Crystal; Method; Remark; Result
amorphous Hf58Al42 oxynitride with 7% N; r²SCAN+rVV10; "a learned potential made the glass; this method failed its lab check; its conductivities tend to be low"; "Allen–Feldman κ at 100 K 0.370 W/m-K; Allen–Feldman κ at 150 K 0.535 W/m-K; Allen–Feldman κ at 200 K 0.670 W/m-K; Allen–Feldman κ at 250 K 0.772 W/m-K; Allen–Feldman κ at 400 K 0.946 W/m-K; Allen–Feldman κ at 500 K 1.00 W/m-K"
a-Ga28Sb27Te39Se6; r²SCAN+rVV10; "a learned potential made the glass; this method failed its lab check; its conductivities tend to be low"; "Allen–Feldman κ at 100 K 0.140 W/m-K; Allen–Feldman κ at 150 K 0.146 W/m-K; Allen–Feldman κ at 200 K 0.148 W/m-K; Allen–Feldman κ at 250 K 0.150 W/m-K; Allen–Feldman κ at 400 K 0.151 W/m-K; Allen–Feldman κ at 500 K 0.151 W/m-K"
amorphous C58Si32B10 at 2.629 g/cm³; r²SCAN+rVV10; "a learned potential made the glass; this method failed its lab check; its conductivities tend to be low"; Allen–Feldman κ at 600 K 1.54 W/m-K
a-Ge37Sb14Te49; r²SCAN+rVV10; "a learned potential made the glass; this method failed its lab check; its conductivities tend to be low"; "Allen–Feldman κ at 100 K 0.149 W/m-K; Allen–Feldman κ at 150 K 0.155 W/m-K; Allen–Feldman κ at 200 K 0.158 W/m-K; Allen–Feldman κ at 250 K 0.159 W/m-K; Allen–Feldman κ at 400 K 0.160 W/m-K; Allen–Feldman κ at 500 K 0.161 W/m-K"
amorphous Si50K25P25 oxide; r²SCAN+rVV10; "a learned potential made the glass; this method failed its lab check; its conductivities tend to be low"; "Allen–Feldman κ at 100 K 0.311 W/m-K; Allen–Feldman κ at 150 K 0.399 W/m-K; Allen–Feldman κ at 200 K 0.460 W/m-K; Allen–Feldman κ at 250 K 0.506 W/m-K; Allen–Feldman κ at 400 K 0.590 W/m-K; Allen–Feldman κ at 500 K 0.623 W/m-K"
a-(HfO2)0.585(WO3)0.39(La2O3)0.026; r²SCAN+rVV10; "a learned potential made the glass; this method failed its lab check; its conductivities tend to be low"; "Allen–Feldman κ at 100 K 0.317 W/m-K; Allen–Feldman κ at 150 K 0.414 W/m-K; Allen–Feldman κ at 200 K 0.485 W/m-K; Allen–Feldman κ at 250 K 0.539 W/m-K; Allen–Feldman κ at 400 K 0.633 W/m-K; Allen–Feldman κ at 500 K 0.665 W/m-K"
a-(SiO2)0.851(Al2O3)0.064(CaO)0.085; r²SCAN+rVV10; "a learned potential made the glass; this method failed its lab check; its conductivities tend to be low"; "Allen–Feldman κ at 100 K 0.469 W/m-K; Allen–Feldman κ at 150 K 0.651 W/m-K; Allen–Feldman κ at 200 K 0.778 W/m-K; Allen–Feldman κ at 250 K 0.869 W/m-K; Allen–Feldman κ at 400 K 1.03 W/m-K; Allen–Feldman κ at 500 K 1.09 W/m-K"
a-Ge18S82; r²SCAN+rVV10; "a learned potential made the glass; this method failed its lab check; its conductivities tend to be low"; "Allen–Feldman κ at 100 K 0.137 W/m-K; Allen–Feldman κ at 150 K 0.151 W/m-K; Allen–Feldman κ at 200 K 0.158 W/m-K; Allen–Feldman κ at 250 K 0.162 W/m-K; Allen–Feldman κ at 400 K 0.167 W/m-K; Allen–Feldman κ at 500 K 0.168 W/m-K"
a-Ge44Te18Se38; r²SCAN+rVV10; "a learned potential made the glass; this method failed its lab check; its conductivities tend to be low"; "Allen–Feldman κ at 100 K 0.153 W/m-K; Allen–Feldman κ at 150 K 0.162 W/m-K; Allen–Feldman κ at 200 K 0.166 W/m-K; Allen–Feldman κ at 250 K 0.168 W/m-K; Allen–Feldman κ at 400 K 0.170 W/m-K; Allen–Feldman κ at 500 K 0.170 W/m-K"
a-(TiO2)0.785(Ta2O5)0.075(ZnO)0.14; r²SCAN+rVV10; "a learned potential made the glass; this method failed its lab check; its conductivities tend to be low"; "Allen–Feldman κ at 100 K 0.464 W/m-K; Allen–Feldman κ at 150 K 0.681 W/m-K; Allen–Feldman κ at 200 K 0.840 W/m-K; Allen–Feldman κ at 250 K 0.955 W/m-K; Allen–Feldman κ at 400 K 1.14 W/m-K; Allen–Feldman κ at 500 K 1.20 W/m-K"
a-(BaO)0.485(Al2O3)0.212(HfO2)0.303; r²SCAN+rVV10; "a learned potential made the glass; this method failed its lab check; its conductivities tend to be low"; "Allen–Feldman κ at 100 K 0.307 W/m-K; Allen–Feldman κ at 150 K 0.397 W/m-K; Allen–Feldman κ at 200 K 0.460 W/m-K; Allen–Feldman κ at 250 K 0.504 W/m-K; Allen–Feldman κ at 400 K 0.576 W/m-K; Allen–Feldman κ at 500 K 0.599 W/m-K"
a-La0.75Mg0.25O1.123N0.168; r²SCAN+rVV10; "a learned potential made the glass; this method failed its lab check; its conductivities tend to be low"; "Allen–Feldman κ at 100 K 0.417 W/m-K; Allen–Feldman κ at 150 K 0.554 W/m-K; Allen–Feldman κ at 200 K 0.644 W/m-K; Allen–Feldman κ at 250 K 0.702 W/m-K; Allen–Feldman κ at 400 K 0.785 W/m-K; Allen–Feldman κ at 500 K 0.809 W/m-K"
a-Si0.62Sr0.38O0.861N0.506; r²SCAN+rVV10; "a learned potential made the glass; this method failed its lab check; its conductivities tend to be low"; "Allen–Feldman κ at 100 K 0.360 W/m-K; Allen–Feldman κ at 150 K 0.486 W/m-K; Allen–Feldman κ at 200 K 0.575 W/m-K; Allen–Feldman κ at 250 K 0.639 W/m-K; Allen–Feldman κ at 400 K 0.751 W/m-K; Allen–Feldman κ at 500 K 0.790 W/m-K"
amorphous Ge37As23Se40; r²SCAN+rVV10; "a learned potential made the glass; this method failed its lab check; its conductivities tend to be low"; Allen–Feldman κ at 600 K 0.193 W/m-K